TaCo4B2 (space group Cmmm) / DFT (r2SCAN) / formation energy per atom -0.3 eV atom⁻¹
Zr4Li (space group C2/m) / DFT (r2SCAN) / formation energy per atom 0.1 eV atom⁻¹